Computed values

We ran DFT (PBE) on TiTaAl2 (P3m1, trigonal) (+1.2% (0001) biaxial strain) and found that its energy relative to the unstrained cell is 3.468 meV/atom and its mean in-plane stress, positive in tension is 2.917 GPa. When Si2GeSn (Pmm2, orthorhombic) (+1.5% (001) biaxial strain) is calculated with GFN1-xTB (tight binding), the energy relative to the unstrained cell is 2.897 meV/atom and the mean in-plane stress, positive in tension is 1.275 GPa. We ran Tersoff (force field) on beryllium oxide (P4_2/mnm, tetragonal) (under +0.75% shear between [100] and [001]) and found that its energy relative to the unstrained cell is 0.231 meV/atom and its shear stress is 1.246 GPa. When zinc-blende InP (F-43m) (-2% uniaxial strain along [111]) is calculated with DFT (LDA), the energy relative to the unstrained cell is 3.455 meV/atom and the uniaxial stress, positive in tension is -2.200 GPa.